Ga4AsPSb2 in I-4, uniaxial strain ε = +1% along [100]; PBEsol; lowest optical phonon frequency at Γ (imaginary shown as negative): 63.30 cm^-1
antiperovskite La3AlC; PBEsol; lowest optical phonon frequency at Γ (imaginary shown as negative): -163.7 cm^-1
reidite (ZrSiO4) in I41/a; PBEsol; lowest optical phonon frequency at Γ (imaginary shown as negative): 196.8 cm^-1
Be2CdHgSe4 in I-4; HSE06; lowest optical phonon frequency at Γ (imaginary shown as negative): 50.42 cm^-1
BaAu2 in P6/mmm; PBEsol; lowest optical phonon frequency at Γ (imaginary shown as negative): 47.76 cm^-1
Mo2TiSi3 in Amm2, uniaxial strain ε = -0.75% along [010]; MACE-MPA-0 (machine-learned potential); lowest optical phonon frequency at Γ (imaginary shown as negative): 104.1 cm^-1
Ba3SrZn2P2Sb2 in Pm, in the unit cell of Ba3SrZn2As2Sb2; PET-OMat-S (machine-learned potential); lowest optical phonon frequency at Γ (imaginary shown as negative): 35.59 cm^-1
SrSnS2 in Cm; PET-MAD-S 1.6 (machine-learned potential); lowest optical phonon frequency at Γ (imaginary shown as negative): -62.59 cm^-1
Sn4Si3C in P3m1, (0001) plane strained biaxially by +2.25%; PBEsol; lowest optical phonon frequency at Γ (imaginary shown as negative): 42.55 cm^-1
PbMg3SeTe3 in Pmm2; PBEsol; lowest optical phonon frequency at Γ (imaginary shown as negative): 27.99 cm^-1; one-third of the trace of the high-frequency dielectric tensor: 6.402; static refractive index n(0) averaged over directions: 2.530
Ni5PbGe in P4/mmm; HSEsol; lowest optical phonon frequency at Γ (imaginary shown as negative): 98.32 cm^-1
BeZn3Se4 in I-42m; r2SCAN; lowest optical phonon frequency at Γ (imaginary shown as negative): 80.73 cm^-1; isotropic average of the lattice thermal conductivity tensor at 300 K: 15.11 W/(m·K); κL (⊥ c, 300 K): 15.57 W/(m·K); c-axis lattice thermal conductivity at 300 K: 14.20 W/(m·K); average κL at 300 K (isotopically pure): 16.19 W/(m·K)
ScNbMoGa in P4mm; LDA; lowest optical phonon frequency at Γ (imaginary shown as negative): 132.8 cm^-1
LaAgNiZn in R3m; HSE12s; lowest optical phonon frequency at Γ (imaginary shown as negative): 88.37 cm^-1
RbCa2TaO5 in Immm; r2SCAN; lowest optical phonon frequency at Γ (imaginary shown as negative): 96.37 cm^-1; one-third of the trace of the high-frequency dielectric tensor: 3.742; static refractive index n(0) averaged over directions: 1.934
ScBiSb2Se2Te4 in Pm, (010) plane strained biaxially by +1.5%; rVV10; lowest optical phonon frequency at Γ (imaginary shown as negative): 36.69 cm^-1